DFT results

| Crystal | Symmetry | Theory | Result |
|---|---|---|---|
| YHfC₄ | Pmmm, #47 | PBE | cell volume V (6 atoms) 62.04 Å³ |
| Pt₂Ga₃ | P3̄m1, #164 | r²SCAN | cell volume V (Z = 1) 81.90 Å³ |
| Hg₃ZnS₃Te | R3m, #160 | HSE06 | cell volume V (hexagonal axes) 636.3 Å³; number of formula units Z 3 |
| CsBC | P6̄m2, #187 | r²SCAN | cell volume V 45.61 Å³; number of atoms in the cell 3 |
| K₂PdSe₂ | Cmc2₁, #36 | r²SCAN | cell volume V 558.8 Å³; number of atoms in the cell 20 |
| Fe₅GaSn₂ | P4/mmm, #123 | SevenNet-0 (machine-learned potential) | cell volume V 223.8 Å³; number of atoms in the cell 16 |
| Au₂NiSn | R3m, #160 | HSE06 | cell volume V (hexagonal axes) 219.2 Å³; number of formula units Z 3 |
| AgP2O6 | Pbam | r²SCAN | cell volume V 268.6 Å³; number of formula units Z 2 |
| WSTe | R3m, #160 | rev-vdW-DF2 | cell volume V (hexagonal axes, Z = 3) 195.2 Å³; volume per atom 21.69 Å³ |
| Ba | Im3̄m, #229 | revPBE | cell volume V 133.9 Å³; number of atoms in the cell 2; volume per atom 66.93 Å³ |
| double perovskite Cs2AgInBr6 | Fm-3m | revTPSS | cell volume V (40 atoms) 1356 Å³ |
| HfCoC₂ | P4/nmm, #129 | r²SCAN | cell volume V (8 atoms) 78.87 Å³; volume per atom 9.859 Å³ |
| CsScO₂ | Cmce, #64 | PBE | cell volume V (32 atoms) 738.6 Å³; volume per atom 23.08 Å³ |
| Au₄Bi₃Sb | I4/mmm, #139 | r²SCAN | cell volume V (Z = 2) 398.5 Å³ |
| TiMnB₄ | Pbam, #55 | r²SCAN | cell volume V 197.3 Å³; number of atoms in the cell 24 |
| CeCo₂As₂ | I4/mmm, #139 | r²SCAN | cell volume V (Z = 2) 165.8 Å³ |
| CaLaZnNbO6 | P1 | PBEsol | cell volume V (Z = 1) 122.8 Å³ |
| GaTiSbO6 | Fdd2 | r2SCAN+rVV10 | cell volume V (72 atoms) 848.2 Å³ |
| Nb₃MoAl₂C₂ | P3m1, #156 | r2SCAN+SOC | cell volume V (8 atoms) 113.7 Å³ |
| Sc₂Pt₄SiGe | Amm2, #38 | PET-OMAD-S (machine-learned potential) | cell volume V 255.2 Å³; number of formula units Z 2 |
| Cu₂ZrO₃ | P1̄, #2 | r²SCAN | cell volume V 958.3 Å³; number of atoms in the cell 72; volume per atom 13.31 Å³ |
| Ac₃HfAs₅ | P6₃/mcm, #193 | r²SCAN | cell volume V 472.9 Å³; number of atoms in the cell 18 |
| Rb₃AgCl₄ | Pm3̄m, #221 | PET-OMAD-S (machine-learned potential) | cell volume V 247.2 Å³; number of atoms in the cell 8; volume per atom 30.90 Å³ |
| Cu₂ZnTiS₂Se₂ | Fmm2, #42 | PBEsol | cell volume V (Z = 4) 633.0 Å³ |
| La5Sn2Sb2 | Cmce | r2SCAN+rVV10 | cell volume V 1187 Å³; number of formula units Z 4 |
| Lu2Cu2In | P4/mbm | r²SCAN | cell volume V (10 atoms) 196.8 Å³ |
| Pt₂CuAl | I4/mmm, #139 | PBEsol | cell volume V 108.9 Å³; number of formula units Z 2 |
| NaSr₇Ti₈N₁₆ | P4mm, #99 | r²SCAN | cell volume V (Z = 1) 462.4 Å³; volume per atom 14.45 Å³ |
| Cd4SSe2Te | P-4m2 | GAM | cell volume V 255.4 Å³; number of atoms in the cell 8 |
| YSi₂NbO₈ | I4̄m2, #119 | PBEsol | cell volume V 264.3 Å³; number of atoms in the cell 24; volume per atom 11.01 Å³ |
| SrPbO₃ | I4/mcm, #140 | PBEsol | cell volume V 295.1 Å³; number of atoms in the cell 20; volume per atom 14.76 Å³ |
| body-centered cubic Ir | - | SevenNet-l3i5 (machine-learned potential) | cell volume V 29.10 Å³; number of atoms in the cell 2 |